When Cs2SCl4IBr [I4mm] is calculated with AM05, the volume of the unit cell is 623.6 Å³ and the number of atoms in the cell is 18.
When CaLa2Li3 [P4/mmm] is calculated with BEEF-vdW, the volume of the unit cell (6 atoms) is 178.9 Å³.
When Ni3In [Pm-3m] is calculated with r2SCAN+rVV10, the volume of the unit cell (Z = 1) is 50.01 Å³ and the volume per atom is 12.50 Å³.
When GaVO4 (gallium orthovanadate) [#82] is calculated with PET-OMAD-S (machine-learned potential), the volume of the unit cell is 244.5 Å³, the number of atoms in the cell is 12 and the volume per atom is 20.37 Å³.
When Pd3Pt2Ag3 [Amm2] is calculated with GGA-PBEsol, the volume of the unit cell (16 atoms) is 245.2 Å³ and the volume per atom is 15.33 Å³.
When ordered Rb0.5Na0.5ZnAs [#164] is calculated with PBEsol+D3, the volume of the unit cell is 141.1 Å³ and the number of atoms in the cell is 6.
When LuZnPO [#166] is calculated with r2SCAN+rVV10, the volume of the unit cell (hexagonal axes) is 373.4 Å³, the number of atoms in the cell is 24 and the volume per atom is 15.56 Å³.
When kesterite CNTS is calculated with r²SCAN, the volume of the unit cell (16 atoms) is 304.6 Å³.
When AuS2Cl [#20] is calculated with DFT-LDA, the volume of the unit cell (16 atoms) is 368.8 Å³.
We ran r²SCAN on LiCu2Sn [#194] and found that its volume of the unit cell (Z = 2) is 120.2 Å³.
When Sc2ZrGa [#164] is calculated with r²SCAN, the volume of the unit cell is 505.4 Å³ and the number of formula units Z is 6.
When Ba5Ta4O15 [#164] is calculated with r2SCAN+D4, the volume of the unit cell (Z = 1) is 343.0 Å³.
We ran GGA-PBEsol on Mg2AgInS4 [#8] and found that its volume of the unit cell (16 atoms) is 370.3 Å³.
We ran r²SCAN on Th2Cu [#140] and found that its volume of the unit cell (Z = 4) is 304.9 Å³.
When GaIn3N4 [#6] is calculated with PET-OMAD-S (machine-learned potential), the volume of the unit cell is 115.4 Å³, the number of formula units Z is 1 and the volume per atom is 14.43 Å³.
When Li2TaSbO6 [#146] is calculated with r²SCAN, the volume of the unit cell (hexagonal axes, Z = 3) is 311.4 Å³.
We ran PET-MAD-S 1.6 (machine-learned potential) on Cs3TaTe2Po2 [#42] and found that its volume of the unit cell (Z = 4) is 1595 Å³ and its volume per atom is 49.83 Å³.
We ran HSE on SrMg2PtSn [#42] and found that its volume of the unit cell is 498.6 Å³ and its number of atoms in the cell is 20.
When In3Al3P2Sb4 [#156] is calculated with r²SCAN, the volume of the unit cell (12 atoms) is 348.6 Å³.
When monoclinic zinc tungsten oxide is calculated with PET-OMAD-S (machine-learned potential), the volume of the unit cell (Z = 2) is 131.3 Å³.
When K2BrClF2 [#107] is calculated with DFT-LDA, the volume of the unit cell is 242.6 Å³ and the number of formula units Z is 2.
When Ba2SrSc4O9 [#166] is calculated with GGA-PBEsol, the volume of the unit cell (hexagonal axes) is 668.1 Å³, the number of atoms in the cell is 48 and the volume per atom is 13.92 Å³.
We ran HSE on Li2BaGeSe2S2 [#42] and found that its volume of the unit cell is 771.7 Å³ and its number of atoms in the cell is 32.
We ran GGA-PBE on Sr2NBr (strontium nitride bromide) [#166] and found that its volume of the unit cell (hexagonal axes) is 301.1 Å³ and its number of atoms in the cell is 12.